compound, space group, theory, result
Mg4ZnSe5, R3m, r²SCAN+rVV10, avg. Bader vol. (Mg) 6.7 Å3; avg. Bader vol. (Zn) 15.3 Å3; avg. Bader vol. (Se) 42.1 Å3
NbPd9Al2, P4/mmm, r2SCAN, avg. Bader vol. (Nb) 12.5 Å3; avg. Bader vol. (Pd) 16.6 Å3; avg. Bader vol. (Al) 7.8 Å3
Pd3S4, Fd-3m, r2SCAN, avg. Bader vol. (Pd) 16.2 Å3; avg. Bader vol. (S) 19.5 Å3
TiPN3, Amm2, r2SCAN, avg. Bader vol. (Ti) 8.1 Å3; avg. Bader vol. (P) 3.7 Å3; avg. Bader vol. (N) 16.6 Å3
K3PdH3, P42/mnm, r2SCAN, avg. Bader vol. (K) 22.8 Å3; avg. Bader vol. (Pd) 38.8 Å3; avg. Bader vol. (H) 13.7 Å3
ErZnAsO, P4/nmm, r2SCAN, avg. Bader vol. (Er) 14.1 Å3; avg. Bader vol. (Zn) 13.4 Å3; avg. Bader vol. (As) 27.3 Å3; avg. Bader vol. (O) 12.3 Å3
LaMgCoGa2, P4/mmm, r2SCAN, avg. Bader vol. (La) 25.6 Å3; avg. Bader vol. (Mg) 7.9 Å3; avg. Bader vol. (Co) 21.7 Å3; avg. Bader vol. (Ga) 22.5 Å3
BaAu2Ge2, I4/mmm, r2SCAN, avg. Bader vol. (Ba) 25.2 Å3; avg. Bader vol. (Au) 24.3 Å3; avg. Bader vol. (Ge) 20.2 Å3
CoTi4Te8, C2/m, r²SCAN+rVV10, avg. Bader vol. (Co) 12.9 Å3; avg. Bader vol. (Ti) 11.0 Å3; avg. Bader vol. (Te) 33.1 Å3
La4AuN2, Cmcm, r2SCAN, avg. Bader vol. (La) 24.1 Å3; avg. Bader vol. (Au) 35.9 Å3; avg. Bader vol. (N) 17.3 Å3
W2Al5, P4/mbm, r2SCAN, avg. Bader vol. (W) 27.0 Å3; avg. Bader vol. (Al) 11.9 Å3
Rb4IrO6, R-3c, r2SCAN, avg. Bader vol. (Rb) 26.0 Å3; avg. Bader vol. (Ir) 9.6 Å3; avg. Bader vol. (O) 16.0 Å3
Ca4RhAu, C2/c, r2SCAN, avg. Bader vol. (Ca) 18.4 Å3; avg. Bader vol. (Rh) 41.2 Å3; avg. Bader vol. (Au) 54.8 Å3
K2HgPdBr6, P21/c, r²SCAN+rVV10, avg. Bader vol. (K) 22.8 Å3; avg. Bader vol. (Hg) 23.2 Å3; avg. Bader vol. (Pd) 17.5 Å3; avg. Bader vol. (Br) 37.2 Å3
YZr2Ga6, P6/mmm, r2SCAN, avg. Bader vol. (Y) 15.6 Å3; avg. Bader vol. (Zr) 16.5 Å3; avg. Bader vol. (Ga) 19.8 Å3
La2ZnIn3, Fmmm, r2SCAN, avg. Bader vol. (La) 25.4 Å3; avg. Bader vol. (Zn) 22.5 Å3; avg. Bader vol. (In) 30.1 Å3
NiP3O9, Pccn, r²SCAN+U, avg. Bader vol. (Ni) 7.4 Å3; avg. Bader vol. (P) 2.8 Å3; avg. Bader vol. (O) 15.3 Å3
Zr2Pt9Cu, P4/mmm, r2SCAN, avg. Bader vol. (Zr) 11.3 Å3; avg. Bader vol. (Pt) 17.2 Å3; avg. Bader vol. (Cu) 10.4 Å3
Hf3Ti, Imm2, r2SCAN, avg. Bader vol. (Hf) 22.9 Å3; avg. Bader vol. (Ti) 15.9 Å3
Ca2Pt3Al5, Cmc21, r2SCAN, avg. Bader vol. (Ca) 12.6 Å3; avg. Bader vol. (Pt) 35.7 Å3; avg. Bader vol. (Al) 10.0 Å3
niobium(V) oxide (Nb2O5), C2, r2SCAN, avg. Bader vol. (Nb) 9.9 Å3; avg. Bader vol. (O) 11.9 Å3
C7H5Cl2O2Re, P21/m, r²SCAN+rVV10, avg. Bader vol. (Re) 13.5 Å3; avg. Bader vol. (H) 5.7 Å3; avg. Bader vol. (C) 10.0 Å3; avg. Bader vol. (O) 19.3 Å3; avg. Bader vol. (Cl) 30.2 Å3
Fr2CrS2, Ibam, r²SCAN+rVV10, avg. Bader vol. (Fr) 42.3 Å3; avg. Bader vol. (Cr) 13.2 Å3; avg. Bader vol. (S) 34.3 Å3
Li3TlMg4F12, Im-3, r2SCAN, avg. Bader vol. (Li) 3.4 Å3; avg. Bader vol. (Tl) 20.4 Å3; avg. Bader vol. (Mg) 4.5 Å3; avg. Bader vol. (F) 14.0 Å3